Calculated properties

compound & symmetry & case & functional & remark & result \\
\hline
RbMnNpBr$_{6}$ & P$\bar{3}$1c, #163 & - & r2SCAN+U & - & Mn-projected spin moment magnitude from a calculation with spin-orbit coupling 4.58 μB; Np-projected spin moment magnitude from a calculation with spin-orbit coupling 3.64 μB \\
Si$_{4}$GeSn$_{3}$ & P2, #3 & ε_[001] = +1.2%, uniaxial & GFN1-xTB (tight binding) & - & lowest optical phonon frequency at Γ (imaginary shown as negative) 30.68 cm⁻¹ \\
Zn$_{5}$B$_{12}$Sb$_{11}$ & P1, #1 & nonmagnetic calculation & r2SCAN+rVV10 & - & formation energy from the elements 0.05 eV atom⁻¹ \\
BaZnP & C2/m, #12 & (1 0 0) face, film thickness 11.4 Å & HSE & doubtful: this k-mesh is coarse for a metal & surface ionization potential (IP) 3.29 eV \\
ZnAl3GeN5 & P1 & - & r²SCAN & without LO-TO splitting & highest phonon wavenumber at q = 0 (without LO–TO splitting) 819 cm⁻¹ \\
CaMg14TiO16 & Pmmm & - & r2SCAN+U & - & average Bader charge of Ca 1.47 e; average Bader charge of Mg 1.74 e; average Bader charge of Ti 1.52 e; average Bader charge of O -1.71 e \\
Sr$_{5}$Ti$_{2}$N$_{6}$ & C2/c, #15 & S dopant on a N site (S$_\text{N}$), 8f lattice site located at 0.21, 0.1, 0.43 & r2SCAN with HSE06 band edges & further charges may be stable & charge-state transition level (+/0) referenced to the VBM 1.68 eV; charge-state transition level (+/0) under the CBM 0.91 eV \\
CaB$_{5}$O$_{7}$F$_{3}$ & Cmc2$_{1}$, #36 & p-type carriers & r2SCAN+SOC & - & Seebeck coefficient (1e+18 cm⁻³ doping, 900 K) 803 μV K⁻¹; Seebeck coefficient (1e+19 cm⁻³ doping, 900 K) 604 μV K⁻¹; Seebeck coefficient (1e+20 cm⁻³ doping, 900 K) 406 μV K⁻¹; Seebeck coefficient (1e+21 cm⁻³ doping, 900 K) 209 μV K⁻¹ \\
Y$_{2}$RuIrZn & Imm2, #44 & - & r²SCAN & - & imaginary dielectric function ε$_{2}$ (interband only) at 0.5 eV 46; imaginary dielectric function ε$_{2}$ (interband only) at 0.75 eV 32; imaginary dielectric function ε$_{2}$ (interband only) at 1 eV 38; imaginary dielectric function ε$_{2}$ (interband only) at 1.25 eV 32; imaginary dielectric function ε$_{2}$ (interband only) at 1.5 eV 23; imaginary dielectric function ε$_{2}$ (interband only) at 2 eV 15 \\
BaCu$_{2}$GeS$_{4}$ & I$\bar{4}$2m, #121 & - & r²SCAN & - & effective mass of electrons 0.43 m0 \\
Fe$_{3}$PtB$_{2}$ & Fmm2, #42 & cell parameters taken from Fe$_{3}$NiB$_{2}$ & GGA-PBEsol & - & net spin moment 0.89 μB per atom \\
Pnma LaLuO$_{3}$(100) deposited on C2/m Al$_{2}$O$_{3}$(100) & - & - & r2SCAN+rVV10 & - & separation work 1.38 J m⁻²; shortest nearest-neighbor distance across the interface 1.85 Å; interfacial dipole energy -1.07 eV \\